Calculated properties

Compound & Symmetry & Functional & Result \\
\hline
Gd₁₀Si₈O₃ & P6/mmm & r2SCAN & E_hull 86 meV per atom; cohesion energy 5.55 eV per atom; DOS at the Fermi level 0.28 per eV per atom; band value of the electronic specific heat coefficient 13.7 mJ/(mol K²); ρ 7.21 g/cm3 \\
Fe₂Pt₆Au & C2/m & r2SCAN & E_hull 77 meV per atom; cohesion energy 5.39 eV per atom; DOS at the Fermi level 0.68 per eV per atom; band value of the electronic specific heat coefficient 14.49 mJ/(mol K²); ρ 18.2 g/cm3; DFT+SOC formation energy -0.176 eV per atom \\
CmTe₂ & P4/nmm & r2SCAN+rVV10 & E_hull 0.0 meV per atom; cohesion energy 4.39 eV per atom; DOS at the Fermi level 0.16 per eV per atom; band value of the electronic specific heat coefficient 0.45 ×10⁻⁴ k_B/K per atom; ρ 9.36 g/cm3; total magnetic moment 0.00 μB per formula unit \\
Ti₂Te₃ & P3̄1c & r2SCAN+rVV10 & E_hull 4 meV per atom; cohesion energy 4.34 eV per atom; DOS at the Fermi level 0.46 per eV per atom; band value of the electronic specific heat coefficient 5.45 mJ/(mol K²); ρ 6.32 g/cm3; DFT+SOC formation energy -0.860 eV per atom \\
Sr5Pd2Ag2 & Cmce & r2SCAN & E_hull 45 meV per atom; cohesion energy 2.93 eV per atom; DOS at the Fermi level 0.54 per eV per atom; band value of the electronic specific heat coefficient 11.43 mJ/(mol K²); ρ 5.12 g/cm3 \\
Sc2MgPd2Zn2 & C2/m & r2SCAN & E_hull 39 meV per atom; cohesion energy 3.60 eV per atom; DOS at the Fermi level 0.56 per eV per atom; band value of the electronic specific heat coefficient 9.24 mJ/(mol K²); ρ 6.23 g/cm3 \\
SrZn₁₁ & I4₁/amd & r2SCAN & E_hull 16 meV per atom; cohesion energy 1.71 eV per atom; DOS at the Fermi level 0.16 per eV per atom; band value of the electronic specific heat coefficient 4.7 mJ/(mol K²); ρ 7.02 g/cm3 \\
Y₂FeCo & Amm2 & r2SCAN & E_hull 119 meV per atom; cohesion energy 4.40 eV per atom; DOS at the Fermi level 0.79 per eV per atom; band value of the electronic specific heat coefficient 7.44 mJ/(mol K²); ρ 5.69 g/cm3 \\
MnRu4Al3 & P4/mmm & r2SCAN & E_hull 0.0 meV per atom; cohesion energy 5.51 eV per atom; DOS at the Fermi level 0.54 per eV per atom; band value of the electronic specific heat coefficient 10.16 mJ/(mol K²); ρ 8.50 g/cm3 \\
Rb₅Hg₁₉ & I4/m & r2SCAN & E_hull 0.0 meV per atom; cohesion energy 0.76 eV per atom; DOS at the Fermi level 0.31 per eV per atom; band value of the electronic specific heat coefficient 17.5 mJ/(mol K²); ρ 9.32 g/cm3; DFT+SOC formation energy -0.244 eV per atom \\
Mg2NiIn & P63/mmc & r2SCAN & E_hull 3 meV per atom; cohesion energy 2.79 eV per atom; DOS at the Fermi level 0.37 per eV per atom; band value of the electronic specific heat coefficient 3.48 mJ/(mol K²); ρ 5.03 g/cm3 \\
Ca2Ni3Ga9 & C2/c & r2SCAN & E_hull 46 meV per atom; cohesion energy 3.57 eV per atom; DOS at the Fermi level 0.17 per eV per atom; band value of the electronic specific heat coefficient 5.7 mJ/(mol K²); ρ 6.65 g/cm3 \\
HfTiTaNb & P4mm & r2SCAN & E_hull 67 meV per atom; cohesion energy 6.30 eV per atom; DOS at the Fermi level 1.14 per eV per atom; band value of the electronic specific heat coefficient 10.72 mJ/(mol K²); ρ 10.91 g/cm3; DFT+SOC formation energy 0.054 eV per atom \\
Dy₃Ru₄Si₁₂ & Cmce & r2SCAN & E_hull 3 meV per atom; DOS at the Fermi level 0.21 per eV per atom; band value of the electronic specific heat coefficient 9.3 mJ/(mol K²); ρ 6.75 g/cm3 \\
Ba₅Mg₃ & P4/mmm & r2SCAN & E_hull 8 meV per atom; cohesion energy 1.96 eV per atom; DOS at the Fermi level 0.89 per eV per atom; band value of the electronic specific heat coefficient 16.72 mJ/(mol K²); ρ 3.23 g/cm3 \\
O3-NaVS₂ & R3̄m & r2SCAN & E_hull 0.0 meV per atom; cohesion energy 4.24 eV per atom; DOS at the Fermi level 0.15 per eV per atom; band value of the electronic specific heat coefficient 1.44 mJ/(mol K²); ρ 3.17 g/cm3 \\
Ag₂ZnSn & P4/mmm & r2SCAN & E_hull 124 meV per atom; cohesion energy 2.52 eV per atom; DOS at the Fermi level 0.29 per eV per atom; band value of the electronic specific heat coefficient 2.76 mJ/(mol K²); ρ 8.99 g/cm3; DFT+SOC formation energy 0.097 eV per atom \\
Tl₃Pb₂Br₈ & C2/m & r2SCAN+rVV10 & E_hull 121 meV per atom; cohesion energy 2.78 eV per atom; DOS at the Fermi level 0.53 per eV per atom; band value of the electronic specific heat coefficient 16.2 mJ/(mol K²); ρ 5.99 g/cm3; DFT+SOC formation energy -0.766 eV per atom \\
Ba₂ZnGa₇ & P4̄m2 & r2SCAN & E_hull 1 meV per atom; cohesion energy 3.03 eV per atom; DOS at the Fermi level 0.31 per eV per atom; band value of the electronic specific heat coefficient 7.3 mJ/(mol K²); ρ 6.21 g/cm3 \\
Sc₂Ni₃Ru & P6₃/mmc & r2SCAN & E_hull 5 meV per atom; cohesion energy 5.18 eV per atom; DOS at the Fermi level 1.08 per eV per atom; band value of the electronic specific heat coefficient 15.24 mJ/(mol K²); ρ 7.21 g/cm3 \\
Rh₆Zn₅Sb & Immm & r2SCAN & E_hull 0.0 meV per atom; cohesion energy 4.05 eV per atom; DOS at the Fermi level 0.30 per eV per atom; band value of the electronic specific heat coefficient 8.5 mJ/(mol K²); ρ 10.66 g/cm3; DFT+SOC formation energy -0.502 eV per atom \\
V₁₂Pt₃Ga & Pmmm & r2SCAN & E_hull 0.0 meV per atom; cohesion energy 5.19 eV per atom; DOS at the Fermi level 0.94 per eV per atom; band value of the electronic specific heat coefficient 35.5 mJ/(mol K²); ρ 9.59 g/cm3; DFT+SOC formation energy -0.450 eV per atom \\
Mg4Pd2GaAl & P-6m2 & r2SCAN & E_hull 23 meV per atom; cohesion energy 3.19 eV per atom; DOS at the Fermi level 0.28 per eV per atom; band value of the electronic specific heat coefficient 5.28 mJ/(mol K²); ρ 4.69 g/cm3 \\
Ti₆Fe₅Cu & Immm & r2SCAN & E_hull 30 meV per atom; cohesion energy 4.79 eV per atom; DOS at the Fermi level 0.75 per eV per atom; band value of the electronic specific heat coefficient 21.2 mJ/(mol K²); ρ 6.45 g/cm3 \\
Ti₆ZnGa & Pm3̄ & r2SCAN & E_hull 6 meV per atom; cohesion energy 4.29 eV per atom; DOS at the Fermi level 0.51 per eV per atom; band value of the electronic specific heat coefficient 9.68 mJ/(mol K²); ρ 5.47 g/cm3 \\
CuAuZn4 & C2/m & r2SCAN & E_hull 52 meV per atom; cohesion energy 2.31 eV per atom; DOS at the Fermi level 0.21 per eV per atom; band value of the electronic specific heat coefficient 3.00 mJ/(mol K²); ρ 10.29 g/cm3; DFT+SOC formation energy -0.118 eV per atom \\
Mg14ZrAl & Amm2 & r2SCAN & E_hull 68 meV per atom; cohesion energy 2.08 eV per atom; DOS at the Fermi level 0.46 per eV per atom; band value of the electronic specific heat coefficient 17.4 mJ/(mol K²); ρ 2.17 g/cm3 \\
YbPtAl & Pnma & r2SCAN & E_hull 0.0 meV per atom; cohesion energy 4.93 eV per atom; DOS at the Fermi level 0.93 per eV per atom; band value of the electronic specific heat coefficient 6.54 mJ/(mol K²); ρ 11.31 g/cm3; DFT+SOC formation energy -1.177 eV per atom \\
Ca2Ni4AlGe3 & P-4m2 & r2SCAN & E_hull 50 meV per atom; cohesion energy 4.34 eV per atom; DOS at the Fermi level 0.61 per eV per atom; band value of the electronic specific heat coefficient 14.4 mJ/(mol K²); ρ 5.77 g/cm3 \\
IrCu₂ & C2/m & r2SCAN & E_hull 48 meV per atom; cohesion energy 4.92 eV per atom; DOS at the Fermi level 0.52 per eV per atom; band value of the electronic specific heat coefficient 3.66 mJ/(mol K²); ρ 14.05 g/cm3; DFT+SOC formation energy 0.044 eV per atom \\
Sc₄AuGeO & Cmcm & r2SCAN & E_hull 78 meV per atom; cohesion energy 5.25 eV per atom; DOS at the Fermi level 0.53 per eV per atom; band value of the electronic specific heat coefficient 8.68 mJ/(mol K²); ρ 6.05 g/cm3; DFT+SOC formation energy -1.514 eV per atom \\
K₃HgNp₂O₉ & P3̄m1 & r2SCAN & E_hull 78 meV per atom; cohesion energy 4.80 eV per atom; DOS at the Fermi level 0.74 per eV per atom; band value of the electronic specific heat coefficient 26.4 mJ/(mol K²); ρ 6.64 g/cm3; DFT+SOC formation energy -2.350 eV per atom \\